A zinc vacancy defect (VZn) in cubic ordered Mg0.75Zn0.25Te (P-43m) (Δμ at the growth limit of lowest defect ΔHf) was studied in r²SCAN+rVV10 with HSE06 band edges, where its ΔEf(q = +2) with the Fermi energy at the VBM equals 1.47 eV, its ΔEf(q = -1) with the Fermi energy at the VBM equals 2.78 eV and its ΔEf(q = -2) with the Fermi energy at the VBM equals 4.11 eV.
hexagonal WTa3S8 (P-6m2) (at the lattice parameters of WTa3Se8) was studied in r²SCAN+rVV10, where its average nearest-neighbour interatomic distance equals 2.491 angstrom and its average S-site bond length (3 nearest neighbors) equals 2.492 angstrom.
Within r2SCAN meta-GGA, monoclinic Y4GaSb (C2/c) is found to have an average atomic basin volume of yttrium from Bader analysis of 23.2 Å3, an average atomic basin volume of gallium from Bader analysis of 34.1 Å3 and an average atomic basin volume of antimony from Bader analysis of 44.5 Å3.
tetragonal BaSr2Mg (P4mm) was studied in DFT (PBEsol), where its θD^el equals 154.8 K.
Within r2SCAN meta-GGA, triclinic Fe3Al2Si3 (P-1) is found to have a Frohlich parameter (hole) of 0.26 and an electron Fröhlich coupling constant of 0.55.
Ag2ZnGeS2Se2 (Fmm2) was studied in DFT-LDA, where its mean atomic volume equals 21.9 Å3/atom.
Within HSE06 hybrid DFT, orthorhombic BaYb2CuO5 (Pnma) is found to have a calculated band-gap energy of 3.11 eV.
Within r²SCAN with HSE06 band edges, cerium on the tantalum site (CeTa) in B-tantalum pentoxide (C2/c) is found to have an unpaired-spin count for q = +1 of 0.00, an unpaired-spin count for q = -1 of 0.00 and an unpaired-spin count for q = -2 of 1.
Within r2SCAN meta-GGA, trigonal Ta3V8Au (P3m1) is found to have a density of states at the Fermi level with spin-orbit coupling of 0.90 per eV per atom.
monoclinic CaPuO2I (P21/m) was studied in r²SCAN+U, where its average atomic basin volume of calcium from Bader analysis equals 13.5 Å3, its average atomic basin volume of plutonium from Bader analysis equals 21.3 Å3, its average atomic basin volume of oxygen from Bader analysis equals 15.9 Å3 and its average atomic basin volume of iodine from Bader analysis equals 49.8 Å3.
orthorhombic ScZr2Zn2 (Cmcm) was studied in r2SCAN meta-GGA, where its Drude plasma energy ħΩ_p equals 2.46 eV, its RMS Fermi velocity equals 2.61 ×10⁵ m/s, its electrical resistivity times electron MFP equals 23.1 ×10⁻¹⁶ Ω m², its ωp,min equals 1.62 eV, its ωp,max equals 3.16 eV and its figure of merit ρλ along the optimal transport axis equals 14.7 ×10⁻¹⁶ Ω m².
Within r2SCAN meta-GGA, monoclinic Y4RuGa (C2/c) is found to have a calculated density of 5.50 g/cm^3.
WAlO4 (Pmmm) was studied in HSE06 hybrid DFT, where its DOS within ~0.4 eV of EF equals 0.121 states/eV per atom.
KNaC2 (Pnma) was studied in HSE06 hybrid DFT, where its calculated band-gap energy equals 5.47 eV.
A neutral oxygen vacancy defect (VO) in rhombohedral cadmium oxide (R3m) (3a site (0, 0, 0.53), O-rich conditions) was studied in r2SCAN meta-GGA, where its total moment difference (final − initial) equals 0.0 μB.
Within HSE06 hybrid DFT, rhombohedral LaTi4S8 (R-3m) is found to have a largest absolute integrated magnetization in any Ti atomic sphere of 0.62 μB.